Calculated properties

trigonal Al$_{3}$InC$_{2}$O$_{2}$ (space group P3m1) by DFT (PBEsol) => volume of the conventional unit cell 99.47 Å³, number of formula units Z 1